| Crystal | Symmetry | Method | Result |
|---|---|---|---|
| FeSeF7 | P21/c | r2SCAN+U+rVV10 | unit-cell volume (Z = 4) 489.6 Å³ |
| orthorhombic Al3As2P | Imm2 | r²SCAN | unit-cell volume 264.4 Å³; number of formula units Z 2 |
| hexagonal BPt2 | P63/mmc | r2SCAN+SOC | volume of the unit cell (6 atoms) 76.50 Å³; volume per atom 12.75 Å³ |
| orthorhombic Al4As4GaP | Imm2 | HSE | volume of the unit cell 448.4 Å³; number of formula units Z 2; volume per atom 22.42 Å³ |
| HgZn7Ti8N16 | P1 | r2SCANh | conventional cell volume 389.8 Å³; number of formula units Z 1; volume per atom 12.18 Å³ |
| tetragonal AlInTe2 | I4/mcm | HSEsol | volume of the conventional unit cell (16 atoms) 469.6 Å³ |
| tetragonal CuInO | P-42m | GGA-PBE | cell volume (Z = 4) 215.4 Å³ |
| trigonal CHf2N4 | P-3m1 | HSE | cell volume 86.17 Å³; number of atoms in the cell 7 |